* Ba$_{8}$Zr$_{3}$Ta$_{4}$O$_{24}$ (Cmmm), ion: Cu, by: interstitial, directions: 1: r2SCAN (on a learned potential's structures, which DFT didn't relax again where its forces were small, with any size correction from that potential's own relaxations) copper interstitial migration energy along the most favorable pathway 3.82 eV